Calculated properties

HSE06 hybrid DFT predicts that BaSCNCl (space group P21/m, no. 11) has a calculated bandgap energy of 5.25 eV.